crystal & space group & case & method & remark & result \\
\hline
orthorhombic RaRe2O6 & No. 65 & - & HSE06 hybrid DFT & - & computed band gap 0.00 eV \\
triclinic NdMoO4Br & No. 2 & F_O center, site 2i at 0.19 0.43 0.7, in the growth that favours it most & r²SCAN with HSE06 band edges & further charges may be stable & formation energy with Fermi level at valence band top (charge +1) -0.52 eV; formation energy with Fermi level at valence band top (charge 0) 1.56 eV \\